When a Ca₂AuO₂Br(112̄0) slab in R3̄m (film 5.7 angstroms in thickness) is calculated with MGGAC, the theoretical E_gap is 2.6 eV. We ran HSE06 hybrid DFT on C14H8Mn2N2O10 in P21/c and found that its theoretical E_gap is 2.7 eV. We ran r2SCAN meta-GGA on PaNiRh₂ in P4/mmm and found that its theoretical E_gap is 0.0 eV. When LiBiCl₆ in P312 is calculated with HSE06 hybrid DFT, the theoretical E_gap is 1.8 eV.